First-principles data

1. Zn2GeSiN4 (No. 121), free holes: HSE06 + spin-orbit coupling maximum power factor divided by relaxation time at 300 K 20 ×10¹⁰ W/(m K² s), maximum power factor divided by relaxation time at 600 K 51 ×10¹⁰ W/(m K² s), maximum power factor divided by relaxation time at 900 K 70 ×10¹⁰ W/(m K² s)
2. Nb2Ir2InSb (No. 122), free holes: r2SCAN + spin-orbit coupling (remark: The undoped crystal's own electrons and holes change the coefficient by 10 μV/K or more up to 10¹⁸ per cm³ at 600 K and up to 10¹⁹ at 900 K, and the second set's often at heavier doping and lower temperature too. Those values, of which some even have their sign reversed, hang on the gap, and on giving electrons and holes the same relaxation time. HSE06 gives these bands a gap of 1.00 eV) maximum power factor per unit relaxation time (PF/τ) for Seebeck magnitudes ≥ 100 μV/K at 300 K 5.7 ×10¹⁰ W/(m K² s), maximum power factor per unit relaxation time (PF/τ) for Seebeck magnitudes ≥ 100 μV/K at 600 K 25 ×10¹⁰ W/(m K² s)
3. BaZr(AsO4)2 (No. 12), free holes: HSE06 + spin-orbit coupling maximum power factor divided by relaxation time at 300 K 13 ×10¹⁰ W/(m K² s), maximum power factor divided by relaxation time at 600 K 22 ×10¹⁰ W/(m K² s), maximum power factor divided by relaxation time at 900 K 27 ×10¹⁰ W/(m K² s)
4. SrS3 (No. 113), CB electrons: HSE06 + spin-orbit coupling maximum power factor divided by relaxation time at 300 K 12 ×10¹⁰ W/(m K² s), maximum power factor divided by relaxation time at 600 K 38 ×10¹⁰ W/(m K² s), maximum power factor divided by relaxation time at 900 K 63 ×10¹⁰ W/(m K² s)